Calculated properties

When NbRuAu (Cmcm, No. 63) is calculated with DFT (r2SCAN), the ε″ (interband, 3 eV) is 27 and the ε″ (interband, 5 eV) is 13.

When Ni6Be5B (Cmmm, No. 65) is calculated with DFT (r2SCAN), the ε″ (interband, 0.5 eV) is 48, the ε″ (interband, 0.75 eV) is 24, the ε″ (interband, 1 eV) is 17, the ε″ (interband, 1.25 eV) is 14, the ε″ (interband, 1.5 eV) is 13 and the ε″ (interband, 2 eV) is 14.

When Sc2PdAl (P4/mmm, No. 123) is calculated with DFT (r2SCAN), the ε″ (interband, 0.5 eV) is 70, the ε″ (interband, 0.75 eV) is 31, the ε″ (interband, 1 eV) is 22, the ε″ (interband, 1.25 eV) is 21, the ε″ (interband, 1.5 eV) is 19 and the ε″ (interband, 2 eV) is 14.

When Y4Rh2Ga (R-3m) is calculated with DFT (r2SCAN), the ε″ (interband, 0.5 eV) is 57, the ε″ (interband, 0.75 eV) is 41, the ε″ (interband, 1 eV) is 35, the ε″ (interband, 1.25 eV) is 25, the ε″ (interband, 1.5 eV) is 19 and the ε″ (interband, 2 eV) is 11.

When CaPdZn3 (Cmcm, No. 63) is calculated with DFT (r2SCAN), the ε″ (interband, 3 eV) is 5.2 and the ε″ (interband, 5 eV) is 4.5.

We ran DFT (r2SCAN) on Sc5Ni4Ru (P4/mmm, No. 123) and found that its ε″ (interband, 3 eV) is 12 and its ε″ (interband, 5 eV) is 12.

We ran DFT (r2SCAN) on BaIr4Ga6 (P-6m2) and found that its ε″ (interband, 3 eV) is 11 and its ε″ (interband, 5 eV) is 8.1.

When Ta4InGeC2 (P-6m2, No. 187) is calculated with DFT (r2SCAN), the ε″ (interband, 3 eV) is 16 and the ε″ (interband, 5 eV) is 11.

We ran DFT (r2SCAN) on cubic perovskite BaRuO3 (Pm-3m) and found that its ε″ (interband, 3 eV) is 6.8 and its ε″ (interband, 5 eV) is 4.3.

We ran DFT (r2SCAN) on ScMnRu2 (P4/mmm, No. 123) and found that its ε″ (interband, 0.5 eV) is 65, its ε″ (interband, 0.75 eV) is 41, its ε″ (interband, 1 eV) is 28, its ε″ (interband, 1.25 eV) is 26, its ε″ (interband, 1.5 eV) is 25 and its ε″ (interband, 2 eV) is 18.

We ran DFT (r2SCAN) on LaSc2Zn6 (P6/mmm, No. 191) and found that its ε″ (interband, 3 eV) is 11 and its ε″ (interband, 5 eV) is 9.2.

When Sr2RhZrO6 (Fm-3m, No. 225) is calculated with DFT (r2SCAN), the ε″ (interband, 3 eV) is 0.68 and the ε″ (interband, 5 eV) is 5.2.